Computed values

crystal; space group; case; theory; energy of adsorption of OH from the D4-corrected HSE06 hybrid functional [eV]
scandium niobate; C2/m, no. 12; (001) surface plane; the study of adsorption in HSE06+D4 (starting from r²SCAN's structures); 2.16